Pd5GaBi (P4/mmm) by r²SCAN (remark: metallic, and in good metals electrons carry most of the heat) -> bulk over shear modulus 2.88, longitudinal sound speed 4.28 km/s, transverse sound speed 2.08 km/s, mean sound speed 2.34 km/s, Debye temperature 270 K, minimum lattice thermal conductivity 0.71 W/(m K)
monoclinic RbWOBr4 (C2/m) by r2SCAN+U+rVV10 -> bulk over shear modulus 1.47, longitudinal sound speed 3.15 km/s, transverse sound speed 1.88 km/s, mean sound speed 2.09 km/s, Debye temperature 206 K, minimum lattice thermal conductivity 0.42 W/(m K)